Calculated properties

1. strontium zinc oxide SrZnO2 (Pnma, No. 62), gap: HSE06, wavelength: 589, thickness: 500: r²SCAN with independent particles and HSE06's gap, at long wavelengths long-wavelength refractive index (IPA) 1.90, long-wavelength birefringence in the independent-particle approximation 0.035